Calculated properties

* K2(NO2)(NO3) (Pmc21): derived from HSE06, and from the study of self-trapping (r2SCAN, with the carrier's self-interaction removed), with any spin-orbit correction calculated Eg (incl. any SOC shift) − STH level depth 0.90 eV